DFT results

We ran r2SCAN+rVV10 with HSE06 band edges on a NiSb(10-11)/RbIO3(11-20) Schottky contact (remark: this method failed a lab check: a barrier's change between two metals on one substrate) and found that its n-type Schottky barrier is 0.372 eV and its p-type Schottky barrier is 3.22 eV.